Calculated properties

r²SCAN+rVV10 gives monoclinic Ba2 Bi3 Mg2 [C2/m] a bulk modulus of 34 GPa.
HSE06+D3(BJ) gives orthorhombic Br2 F2 Pt1 [Cmmm] a bulk modulus of 30 GPa.
r²SCAN gives orthorhombic Ag1 In4 Sr1 [Cmcm] a bulk modulus of 47 GPa.
r²SCAN predicts that tetragonal Mg3 Pd4 Sn1 [I4/mmm] has a bulk modulus of 113 GPa.
r²SCAN gives Ti3Ni2Zn3 [P-62m] a bulk modulus of 137 GPa.
BEEF-vdW predicts that cubic Cd1 O6 Se1 Sr2 [Fm-3m] has a bulk modulus of 112 GPa.
r²SCAN gives Hf3ZrSb2P2 [P3m1] a bulk modulus of 127 GPa.
r²SCAN gives NaBa4CuO4(CO3)2 [I-42m] a bulk modulus of 76 GPa.